DFT results

DyIn3S6 (I41/amd) (spin polarization neglected) was studied in r²SCAN, where its mass per unit volume equals 4.71 g/cm^3. When DyIn3S6 (orthorhombic, Pbam) is measured, the density is 4.67 g/cm³ (directly measured density).
Within r²SCAN, BrI3Mn4O2 (Amm2) is found to have a magnetic moment of 0.00 μ_B/atom.
Within the RPA on formation and cohesion (on PBEsol's orbitals), NaBO2 (R-3c) is found to have an E_coh (RPA) of 5.28 eV atom⁻¹ and a RPA formation energy of -2.45 eV atom⁻¹. When it is measured, the formation enthalpy is -975.7 kJ/mol (298 K).
Within PBEsol with the coupling to phonons, Zr3NbN4 (Pm-3m) is found to have a Sommerfeld coefficient of 15.83 mJ/(mol K²).
Lu2FeC4 (Ibam) was studied in r²SCAN, where its formation enthalpy equals -0.35 eV atom⁻¹.
Fe2MnO6Tc (R32) was studied in r²SCAN+U, where its magnetic moment equals 0.00 μ_B/atom.
B10C2KNa (P4/nmm) was studied in r²SCAN (remark: without LO-TO splitting), where its highest optical phonon frequency at Γ equals 1324 cm⁻¹.
Na2Pt (I4/mcm) was studied in GGA-PBE, where its mass per unit volume equals 5.66 g/cm^3, its cohesive energy equals 2.74 eV atom⁻¹ and its electronic density of states at the Fermi level N(EF) equals 0.41 per eV per atom.
CaTl2Y (Fm-3m) was studied in r²SCAN, where its volume equals 27.8 A^3/atom.
Within r²SCAN+U, CrF3Tl (P21/c) is found to have a volume of 16.5 A^3/atom.
Within GGA-PBE, EuO2Rb (R-3m) is found to have a mass per unit volume of 6.07 g/cm^3, an energy relative to competing phases of -95 meV atom⁻¹, a cohesive energy of 4.51 eV atom⁻¹ and an electronic density of states at the Fermi level N(EF) of 1.12 per eV per atom.
Within GW (G₀W₀@PBE), zincblende AsGa (F-43m) is found to have a computed minimum vertical band gap of 1.221 eV. In experiments on it, the band gap is 1.42 eV (sphalerite, 298 K).